First-principles data

Q: What does r2SCAN give for a (100)-oriented surface of tetragonal Pr₂Pd₂In (space group P4/mbm) (In termination above Pd and, on the other side, Pd termination above Pr)?
A: The mean surface excess energy per unit area is 1.16 J m⁻² and the mean direction-averaged surface stress (tensile positive) is 0.3 N/m.

Task: estimate the r²SCAN+rVV10 result for a (100)-oriented surface of monoclinic Cd₂Sn₂SbP₃ (space group C2) (a half layer of SbP termination above Sn).
Answer: mean surface excess energy per unit area 0.70 J m⁻² and mean direction-averaged surface stress (tensile positive) 1.2 N/m

Task: estimate the r²SCAN+rVV10 result for a (001)-oriented surface of orthorhombic La₅AuSe₄ (space group Immm) (LaSe termination above LaSe, LaSe and LaAu and, on the other side, LaSe termination above LaAu).
Answer: mean surface excess energy per unit area 1.08 J m⁻² and mean direction-averaged surface stress (tensile positive) 0.8 N/m

Q: What does r2SCAN give for a (101̄0)-oriented surface of hexagonal BaSr₂Y₆O₁₂ (space group P6̄) (O termination above O and Sr and, on the other side, 2 O termination above BaY₂)?
A: The mean surface excess energy per unit area is 1.01 J m⁻², the occupied surface-state energy referenced to the valence band top is 0.36 eV and the mean direction-averaged surface stress (tensile positive) is 0.3 N/m.

Task: estimate the r2SCAN result for a (101̄0)-oriented surface of hexagonal AuNbS₂ (space group P6̄m2) (AuS₂ termination above Nb and, on the other side, Nb termination above AuS₂).
Answer: mean surface excess energy per unit area 1.15 J m⁻² and mean direction-averaged surface stress (tensile positive) 0.4 N/m

Task: estimate the r2SCAN result for a (101)-oriented surface of tetragonal Li₄UO₅ (space group I4/m) (Li termination above O and, on the other side, O termination above Li, O and U).
Answer: mean surface excess energy per unit area 0.89 J m⁻² and mean direction-averaged surface stress (tensile positive) -0.2 N/m

Q: What does r2SCAN give for a (0001)-oriented surface of hexagonal YbRu₃B₂ (space group P6/mmm) (YbB₂ termination above 3 Ru and, on the other side, 3 Ru termination above YbB₂)?
A: The mean surface excess energy per unit area is 2.58 J m⁻² and the mean direction-averaged surface stress (tensile positive) is -0.2 N/m.